* CdHgZn3S5 [R3m, rhombohedral]: r²SCAN cell volume V (hexagonal axes) 656.5 Å³, number of formula units Z 3, volume per atom 21.88 Å³